NiCo3Se2S6 (space group C2/m, monoclinic) by rVV10 => volume of the unit cell (24 atoms) 399.9 Å³
NbTiSnS6 (space group P3m1) by r2SCAN+rVV10 => conventional cell volume 185.2 Å³, number of atoms in the cell 9
MgTl2C2 (space group P-3m1) by rSCAN => cell volume V (5 atoms) 84.46 Å³, volume per atom 16.89 Å³
CsTa3O6(SeO3)2 (space group P-3m1) by AM05 => cell volume V (18 atoms) 291.2 Å³
AgSbS2 (silver antimony sulfide) (space group Pnma, orthorhombic) by rVV10 => volume of the conventional unit cell 395.8 Å³, number of formula units Z 4
BiBa4Se3 (space group Pm-3m, cubic) by r2SCAN+rVV10 => cell volume 307.0 Å³, number of formula units Z 1
Ga5InB2N8 (space group R3m, rhombohedral) by PBEsol => volume of the unit cell (hexagonal axes, 48 atoms) 502.6 Å³
Ti3Ca2O8 (space group C2/m, monoclinic) by r2SCAN+rVV10 => unit cell volume (26 atoms) 316.9 Å³
IrNaSSe (space group R3m, rhombohedral) by r2SCAN => unit cell volume (hexagonal axes, Z = 3) 278.1 Å³
MoTi3B4 (space group Amm2, orthorhombic) by r2SCAN => cell volume V 166.1 Å³, number of formula units Z 2
Sr2Li2CTe (space group Pmn21, orthorhombic) by PET-OMat-S (machine-learned potential) => unit cell volume (12 atoms) 280.2 Å³
Al2Ga3N2P3 (space group Cm, monoclinic) by PBEsol => cell volume V 319.5 Å³, number of atoms in the cell 20
IrScCa (space group P4/nmm, tetragonal) by r2SCAN => unit cell volume (6 atoms) 139.7 Å³
Sn2CaSrO6 (space group Fm-3m, cubic) by PBE => volume of the unit cell 547.0 Å³, number of formula units Z 4
Al2Co3Ti (space group P-3m1, trigonal) by PET-OMat-S (machine-learned potential) => unit cell volume (6 atoms) 72.47 Å³, volume per atom 12.08 Å³
Al2Sr3P4 (space group C2/c, monoclinic) by PBEsol => unit cell volume 873.3 Å³, number of atoms in the cell 36